Computed values

| compound | symmetry | functional | remark | result |
|---|---|---|---|---|
| BiGeTe3 | R-3, no. 148 | r2SCAN+rVV10 | - | net magnetic moment 0.00 μB/formula unit |
| Ni2Pd3 | P4/mmm | r2SCAN meta-GGA | - | magnetic moment 2.51 μB/formula unit |
| tetragonal perovskite TiSnO3 | P4mm | r2SCAN+U | - | total magnetic moment 0.00 μB per formula unit |
| YMoAlC | Pnma | r2SCAN meta-GGA | - | magnetic moment 0.00 μB per formula unit |
| In2CrCl2F2 | P-1 | r2SCAN+U+rVV10 | - | magnetic moment per formula unit 0.00 μB |
| Co4Pt6Ni2CuAu3 | P1, no. 1 | HSE06 hybrid DFT | another spin order may be lower | net moment per formula unit 11.43 μB |
| Fe2Ga3Al5 | Cmcm | r2SCAN meta-GGA | - | net magnetic moment 0.00 μB/formula unit |
| CoNb2O6 | P42/mnm, no. 136 | optB86b-vdW+U | other calculations of this phase find no net moment | net moment per formula unit 3.00 μB |